With DFT-r2SCAN, we obtain for La2Pd2In3 (space group C2/m, no. 12) a g(E_F) of 0.63 per eV per atom.